Computed values

Formula, Space group, Method, Result
TaNi5, F-43m, HSE06, volume of the unit cell (Z = 4) 276.0 Å³
SrFe2I8, C2/m, r²SCAN+U+rVV10, cell volume V (22 atoms) 940.5 Å³
Mg2PbSiAs4, I-4, SevenNet-l3i5 (machine-learned potential), volume of the conventional unit cell (Z = 2) 433.5 Å³
B2 MgLi, Pm-3m, MS2, unit cell volume 39.89 Å³; number of formula units Z 1; volume per atom 19.95 Å³
Ba10HgPtV6O24, P-3, r²SCAN+U, cell volume 760.6 Å³; number of atoms in the cell 42; volume per atom 18.11 Å³
LaNiO3, Imma, HSE12s, volume of the conventional unit cell 218.2 Å³; number of formula units Z 4
LuAlF6, R-3, r2SCAN, "volume of the conventional unit cell (hexagonal axes, 24 atoms) 340.1 Å³"
Co4B2S6O25, P-1, r²SCAN+U, volume of the conventional unit cell 419.9 Å³; number of atoms in the cell 37; volume per atom 11.35 Å³